Computed values

Q: What does r²SCAN+rVV10 give for trigonal Cl9Cs3Gd2 (P-3m1, no. 164) (remark: the magnetic order is undecided)?
A: The total magnetic moment per formula unit is 0.00 μB.

Task: estimate the GGA-PBE result for ZrTa2Fe (P4/mmm) (remark: another spin order may be lower).
Answer: net moment per formula unit 0.63 μB

Task: estimate the HSE result for tetragonal Cl4FeRb (P4/mmm, no. 123).
Answer: magnetic moment 0.00 μB per formula unit

Q: What does r²SCAN give for orthorhombic BCuPt2 (Cmcm, no. 63)?
A: The magnetic moment is 0.00 μB/formula unit.

Task: estimate the r²SCAN result for cubic Bi2Ir2O7 (Fd-3m, no. 227).
Answer: magnetic moment 0.00 μB per formula unit

Task: estimate the mBEEF result for orthorhombic NiO2Sr (Cmcm, no. 63) (remark: other calculations of this phase find no net moment).
Answer: magnetic moment 2.0 μB/formula unit

Task: estimate the r²SCAN result for tetragonal Rh4Sc5Si10 (P4/mbm, no. 127).
Answer: net moment per formula unit 0.00 μB

Q: What does r²SCAN+rVV10 give for cubic S6SnTe2 (Pa-3, no. 205)?
A: The total spin moment is 0.00 μB/formula unit.

Task: estimate the GGA-PBEsol result for tetragonal H6LiRhSr2 (P4/mmm, no. 123).
Answer: total magnetic moment 0.00 μB/formula unit

Task: estimate the r²SCAN result for rhombohedral CoCu11Ni4 (R-3m, no. 166) (remark: the magnetic order is undecided).
Answer: net magnetic moment per f.u. 4.51 μ_B

Task: estimate the r²SCAN result for FeB3 (P-6m2).
Answer: total spin moment 1.47 μB per formula unit

Q: What does r²SCAN give for cubic B12Nb (Fm-3m, no. 225)?
A: The net magnetic moment is 0.00 μB per formula unit.

Task: estimate the TASK result for Mg3Gd (Fm-3m) (remark: not the ground state).
Answer: total magnetic moment 7.56 μB per formula unit

Q: What does r²SCAN give for trigonal Cu3Fe5Sb2Sc3Sn4Ti3 (P3m1, no. 156)?
A: The total magnetic moment is 0.00 μB per formula unit.

Task: estimate the r²SCAN result for tetragonal HgO8ThV2 (I-4m2, no. 119).
Answer: total magnetic moment 0.00 μB/formula unit

Task: estimate the HSE03 result for tetragonal BiMn2Rh2Sb (P-4m2, no. 115) (remark: another spin order may be lower).
Answer: total magnetic moment 8.14 μB per formula unit

Task: estimate the r²SCAN+rVV10 result for monoclinic CuGaSiTe4 (Pc, no. 7).
Answer: net magnetic moment per f.u. 0.00 μ_B

Task: estimate the r²SCAN result for Al6O12Sr4Te sodalite.
Answer: total spin moment 0.00 μB per formula unit

Q: What does r²SCAN give for hexagonal Fe6Ge4HfSi2 (P6/mmm, no. 191)?
A: The net magnetic moment per f.u. is 0.00 μ_B.

Task: estimate the GGA-PBEsol result for rhombohedral BiFeO (R-3m, no. 166) (remark: doubtful: it relaxed to a cell whose proportions differ from the given one's by over 8%; another spin order may be lower).
Answer: magnetic moment 3.66 μB/formula unit

Task: estimate the vdW-DF-cx result for tetragonal Be3CoFeZn3 (P-4m2, no. 115) (remark: another spin order may be lower).
Answer: net magnetic moment 1.96 μB per formula unit

Task: estimate the r²SCAN result for tetragonal CaFe4Sn6 (I-42m, no. 121).
Answer: total magnetic moment 0.00 μB per formula unit

Task: estimate the r²SCAN+rVV10 result for monoclinic FeMnSb6 (C2/m, no. 12).
Answer: net moment 3.00 μB/formula unit

Task: estimate the r²SCAN+rVV10 result for orthorhombic AgAlCs2P2 (Ibam, no. 72).
Answer: net magnetic moment 0.00 μB/formula unit

Q: What does r²SCANh give for LaMgBeH7 (P1)?
A: The net moment is 0.00 μB/formula unit.

Q: What does r²SCAN give for orthorhombic CdInIr (Pmmm, no. 47)?
A: The total magnetic moment is 0.00 μB per formula unit.

Task: estimate the r²SCAN result for rhombohedral GaO3Sc (R-3, no. 148).
Answer: magnetic moment 0.00 μB/formula unit

Q: What does r²SCAN+rVV10 give for hexagonal FeN6P3 (P-62c, no. 190)?
A: The total magnetic moment is 3.77 μB/formula unit.

Q: What does r²SCAN+U give for monoclinic KMnO2 (C2/m, no. 12)?
A: The total spin moment is 0.00 μB per formula unit.

Task: estimate the r²SCAN+rVV10 result for tetragonal P2Zn (I4122, no. 98).
Answer: total magnetic moment 0.00 μB per formula unit

Task: estimate the GGA-PBEsol result for hexagonal Cr2Ga3Zr3 (P63/mcm, no. 193).
Answer: net moment per formula unit 0.00 μB

Q: What does r²SCAN give for YNiIO6 (P312)?
A: The net magnetic moment is 0.00 μB per formula unit.